First-principles data

[r2SCAN+rVV10 shifted to the HSE06 gap] Hg3(SO4)2(OH)2·H2O (space group C2/c, monoclinic): direct-transition absorption onset at α = 1 × 10⁴ cm⁻¹ = 4.48 eV, theoretical onset–gap separation (E_onset − E_gap) = 0.91 eV, direct-transition absorption onset at α = 10 × 10⁴ cm⁻¹ = 5.49 eV, linear absorption coefficient (direct transitions, 589 nm) = 0.00 per μm, ideal solar cell efficiency η (thickness L = 0.5 μm, direct absorption) = 0.0 %
[r2SCAN shifted to the HSE06 gap] Ba2B2O5 (space group P2_1/c, monoclinic): direct-transition absorption onset at α = 1 × 10⁴ cm⁻¹ = 6.42 eV, theoretical onset–gap separation (E_onset − E_gap) = 0.68 eV, direct-transition absorption onset at α = 10 × 10⁴ cm⁻¹ = 7.13 eV, linear absorption coefficient (direct transitions, 589 nm) = 0.00 per μm, ideal solar cell efficiency η (thickness L = 0.5 μm, direct absorption) = 0.0 %
[r2SCAN shifted to the HSE06 gap] BaCaCuF6 (space group Imma, orthorhombic): direct-transition absorption onset at α = 1 × 10⁴ cm⁻¹ = 4.79 eV, theoretical onset–gap separation (E_onset − E_gap) = 0.06 eV, direct-transition absorption onset at α = 10 × 10⁴ cm⁻¹ = 6.14 eV, linear absorption coefficient (direct transitions, 589 nm) = 0.00 per μm, ideal solar cell efficiency η (thickness L = 0.5 μm, direct absorption) = 0.0 %
[r2SCAN shifted to the HSE06 gap] AgSnVO5 (space group C2/c): direct-transition absorption onset at α = 1 × 10⁴ cm⁻¹ = 3.28 eV, theoretical onset–gap separation (E_onset − E_gap) = 0.48 eV, direct-transition absorption onset at α = 10 × 10⁴ cm⁻¹ = 3.70 eV, linear absorption coefficient (direct transitions, 589 nm) = 0.00 per μm, ideal solar cell efficiency η (thickness L = 0.5 μm, direct absorption) = 2.7 %
[r2SCAN shifted to the HSE06 gap] SiO2 (space group P6522): direct-transition absorption onset at α = 1 × 10⁴ cm⁻¹ = 9.05 eV, theoretical onset–gap separation (E_onset − E_gap) = 1.66 eV, direct-transition absorption onset at α = 10 × 10⁴ cm⁻¹ = 9.51 eV, linear absorption coefficient (direct transitions, 589 nm) = 0.00 per μm, ideal solar cell efficiency η (thickness L = 0.5 μm, direct absorption) = 0.0 %
[r2SCAN shifted to the HSE06 gap] Y(CN2)F (space group Cmcm, orthorhombic): direct-transition absorption onset at α = 1 × 10⁴ cm⁻¹ = 4.97 eV, theoretical onset–gap separation (E_onset − E_gap) = 0.89 eV, direct-transition absorption onset at α = 10 × 10⁴ cm⁻¹ = 5.50 eV, linear absorption coefficient (direct transitions, 589 nm) = 0.00 per μm, ideal solar cell efficiency η (thickness L = 0.5 μm, direct absorption) = 0.0 %
[r2SCAN+U shifted to the HSE06 gap] CaZnMn3Si5O15 (space group P-1, triclinic): direct-transition absorption onset at α = 1 × 10⁴ cm⁻¹ = 5.56 eV, theoretical onset–gap separation (E_onset − E_gap) = 1.22 eV, direct-transition absorption onset at α = 10 × 10⁴ cm⁻¹ = 6.93 eV, linear absorption coefficient (direct transitions, 589 nm) = 0.00 per μm, ideal solar cell efficiency η (thickness L = 0.5 μm, direct absorption) = 0.0 %
[r2SCAN+rVV10 shifted to the HSE06 gap] C7H8MnO7 (space group P3_221, trigonal): direct-transition absorption onset at α = 1 × 10⁴ cm⁻¹ = 3.80 eV, theoretical onset–gap separation (E_onset − E_gap) = 0.00 eV, direct-transition absorption onset at α = 10 × 10⁴ cm⁻¹ = 3.87 eV, linear absorption coefficient (direct transitions, 589 nm) = 0.00 per μm, ideal solar cell efficiency η (thickness L = 0.5 μm, direct absorption) = 0.3 %
[r2SCAN+rVV10 shifted to the HSE06 gap] Rb3La2SmS6 (space group C2/m) (remark: 4f levels left out): direct-transition absorption onset at α = 1 × 10⁴ cm⁻¹ = 3.67 eV, theoretical onset–gap separation (E_onset − E_gap) = 0.30 eV, direct-transition absorption onset at α = 10 × 10⁴ cm⁻¹ = 3.79 eV, linear absorption coefficient (direct transitions, 589 nm) = 0.00 per μm, ideal solar cell efficiency η (thickness L = 0.5 μm, direct absorption) = 0.6 %
[r2SCAN+rVV10 shifted to the HSE06 gap] CsKSnSeS2 (space group C2/m, monoclinic): direct-transition absorption onset at α = 1 × 10⁴ cm⁻¹ = 3.19 eV, theoretical onset–gap separation (E_onset − E_gap) = 0.15 eV, direct-transition absorption onset at α = 10 × 10⁴ cm⁻¹ = 3.76 eV, linear absorption coefficient (direct transitions, 589 nm) = 0.00 per μm, ideal solar cell efficiency η (thickness L = 0.5 μm, direct absorption) = 2.7 %
[r2SCAN shifted to the HSE06 gap with spin–orbit coupling] PbCd2Br6 (space group C2/m, monoclinic): direct-transition absorption onset at α = 1 × 10⁴ cm⁻¹ = 3.65 eV, theoretical onset–gap separation (E_onset − E_gap) = 0.09 eV, direct-transition absorption onset at α = 10 × 10⁴ cm⁻¹ = 3.93 eV, linear absorption coefficient (direct transitions, 589 nm) = 0.00 per μm, ideal solar cell efficiency η (thickness L = 0.5 μm, direct absorption) = 0.7 %
[r2SCAN shifted to the HSE06 gap] CaAl2O(BO3)2 (space group R32, rhombohedral): direct-transition absorption onset at α = 1 × 10⁴ cm⁻¹ = 6.82 eV, theoretical onset–gap separation (E_onset − E_gap) = 0.31 eV, direct-transition absorption onset at α = 10 × 10⁴ cm⁻¹ = 8.31 eV, linear absorption coefficient (direct transitions, 589 nm) = 0.00 per μm, ideal solar cell efficiency η (thickness L = 0.5 μm, direct absorption) = 0.0 %
[r2SCAN shifted to the HSE06 gap] SrZnB2O5 (space group C2, monoclinic): direct-transition absorption onset at α = 1 × 10⁴ cm⁻¹ = 6.13 eV, theoretical onset–gap separation (E_onset − E_gap) = 0.59 eV, direct-transition absorption onset at α = 10 × 10⁴ cm⁻¹ = 7.64 eV, linear absorption coefficient (direct transitions, 589 nm) = 0.00 per μm, ideal solar cell efficiency η (thickness L = 0.5 μm, direct absorption) = 0.0 %
[r2SCAN+U shifted to the HSE06 gap] VOF2 (space group P2_1/c, monoclinic): direct-transition absorption onset at α = 1 × 10⁴ cm⁻¹ = 4.74 eV, theoretical onset–gap separation (E_onset − E_gap) = 1.05 eV, direct-transition absorption onset at α = 10 × 10⁴ cm⁻¹ = 5.67 eV, linear absorption coefficient (direct transitions, 589 nm) = 0.00 per μm, ideal solar cell efficiency η (thickness L = 0.5 μm, direct absorption) = 0.1 %
[r2SCAN shifted to the HSE06 gap] Rb2NpSi3O9 (space group P6_3/m, hexagonal): direct-transition absorption onset at α = 1 × 10⁴ cm⁻¹ = 4.36 eV, theoretical onset–gap separation (E_onset − E_gap) = 0.36 eV, direct-transition absorption onset at α = 10 × 10⁴ cm⁻¹ = 6.54 eV, linear absorption coefficient (direct transitions, 589 nm) = 0.00 per μm, ideal solar cell efficiency η (thickness L = 0.5 μm, direct absorption) = 0.0 %
[r2SCAN+U shifted to the HSE06 gap] CaV2(HPO4)(PO4)2 (space group P21/c): direct-transition absorption onset at α = 1 × 10⁴ cm⁻¹ = 2.93 eV, theoretical onset–gap separation (E_onset − E_gap) = 0.06 eV, linear absorption coefficient (direct transitions, 589 nm) = 0.00 per μm, ideal solar cell efficiency η (thickness L = 0.5 μm, direct absorption) = 2.9 %